MnPd [P4/mmm] / DFT-PBEsol (remark: not the ground state) / net moment per formula unit: 4.36 μB
LiRhTl2 [Fm-3m, #225] / DFT-PBEsol / net moment per formula unit: 0.00 μB